Computed values

Task: estimate the r2SCAN result for CsCl-type LuMg.
Answer: Drude plasma frequency 4.99 eV, v_F,rms 4.92 ×10⁵ m/s and ρλ 11.1 ×10⁻¹⁶ Ω m²